Simulation summary

| Crystal | Symmetry | Theory | Result |
|---|---|---|---|
| SbAs₃Te₆ | P2₁/m | HSE06 | unit cell volume 643.8 Å³; number of formula units Z 2 |
| Pd2OCl2 | I41/amd | MACE-MPA-0 (machine-learned potential) | unit cell volume 443.0 Å³; number of atoms in the cell 20 |
| C49 zirconium disilicide | - | PBEsol | unit cell volume 195.7 Å³; number of formula units Z 4 |
| TaW₃C₂ | P6₃/mmc | PBEsol | unit cell volume 152.8 Å³; number of atoms in the cell 12; volume per atom 12.74 Å³ |
| Ga3Sb2As | P-4m2 | PBEsol+D3(BJ) | cell volume (Z = 2) 309.6 Å³ |
| copper monotelluride (CuTe) | F-43m | PBE | unit cell volume (Z = 4) 208.5 Å³ |
| Ga5Te6Cl3 | Pm | r2SCAN+rVV10 | volume of the conventional unit cell (Z = 1) 461.6 Å³; volume per atom 32.97 Å³ |
| YCO₃F | P-62m | r2SCAN-L | unit cell volume 194.7 Å³; number of formula units Z 3 |